InGaPSb (R3m, rhombohedral) was studied in PET-OMat-S (machine-learned potential), where its volume of the unit cell (hexagonal axes, 12 atoms) equals 337.7 Å³.
Within r2SCAN, Mg2S2Cl3 (P-1) is found to have a volume of the unit cell (28 atoms) of 749.8 Å³.
FePtF5 (iron platinum fluoride) (P-1, triclinic) was studied in r2SCAN+U, where its volume of the unit cell (Z = 1) equals 96.67 Å³ and its volume per atom equals 13.81 Å³.
Y3IrB7 (yttrium iridium boride) (Cmcm, orthorhombic) was studied in r2SCAN, where its volume of the unit cell equals 516.1 Å³ and its number of formula units Z equals 4.
MnIrCl6 (Fm-3m) was studied in r2SCAN, where its volume of the unit cell equals 885.8 Å³, its number of atoms in the cell equals 32 and its volume per atom equals 27.68 Å³.
CsK5P2 (cesium potassium phosphide) (P3m1, trigonal) was studied in r2SCAN, where its volume of the unit cell (8 atoms) equals 295.4 Å³.
Within PET-OMat-S (machine-learned potential), intermetallic Ni2CuSn2 (P3m1, trigonal) is found to have a volume of the unit cell of 80.70 Å³ and a number of formula units Z of 1.
LiInAsCl (R3m, rhombohedral) was studied in MACE-MPA-0 (machine-learned potential), where its volume of the unit cell (hexagonal axes) equals 320.6 Å³ and its number of formula units Z equals 3.
alpha-quartz SiO2 was studied in PBE, where its volume of the unit cell (Z = 3) equals 120.9 Å³.
Within r2SCAN, Ca2AlNbO6 (calcium aluminum niobium oxide) (P21/c, monoclinic) is found to have a volume of the unit cell of 221.2 Å³ and a number of formula units Z of 2.
Within PBEsol, Hg2Mg3S4Se (R3m) is found to have a volume of the unit cell (hexagonal axes, 30 atoms) of 731.6 Å³.
Within r2SCAN, Bi2O2Se (I4/mmm) is found to have a volume of the unit cell of 186.2 Å³ and a number of atoms in the cell of 10.
Within PBE, Si2SnGe (P-4m2, tetragonal) is found to have a volume of the unit cell (4 atoms) of 99.37 Å³ and a volume per atom of 24.84 Å³.
Bi2Sb2S3Te3 (Cm, monoclinic) was studied in optB88-vdW, where its volume of the unit cell (20 atoms) equals 623.5 Å³ and its volume per atom equals 31.18 Å³.
MgCrO3 (magnesium chromium oxide) (P-1, triclinic) was studied in r2SCAN+U, where its volume of the unit cell equals 98.10 Å³ and its number of atoms in the cell equals 10.
ZnSiP2 (Cm, monoclinic) was studied in PET-OMAD-S+D3(BJ) (machine-learned potential), where its volume of the unit cell (Z = 4) equals 291.8 Å³ and its volume per atom equals 18.24 Å³.